monoclinic ZnCrO(PO4) (#15)
functional: r2SCAN+U
net spin moment: 0.0 μB/atom

tetragonal Y2TiPt3Ge4 (#115)
functional: r²SCAN
reflectance at 450 nm: 45 %
reflectance at 550 nm: 51 %
reflectance at 633 nm: 51 %
reflectance at 650 nm: 52 %

D019 WCo3 (P63/mmc)
functional: r²SCAN
density ρ: 13.02 g/cm3
E_hull (compound itself excluded from the hull): 88 meV per atom
E_coh: 5.45 eV atom⁻¹
electronic DOS g(E_F): 0.67 per eV per atom

monoclinic Tl2Dy2ZrSe6 (#12)
functional: r2SCAN+rVV10
cell volume per atom: 29 Å³ per atom

pyrite-type SnO2, substitutional F impurity at the O site (F_{O})
functional: DD-RSH-CAM
ε(0/+1) − E_v: 3.42 eV
E_c − ε(0/+1): 0.00 eV

monoclinic TaMo2O8 (#8)
functional: r2SCAN+U and HSE06
highest polar longitudinal optical phonon frequency: 1030 cm⁻¹

monoclinic K2BaSrI6 (#12)
functional: r2SCAN+rVV10+SOC
ΔH_f: -2.1 eV atom⁻¹

NiAs-type MgTe (P63/mmc), (21-30) surface
functional: r2SCAN+rVV10
surface energy: 0.6 J/m2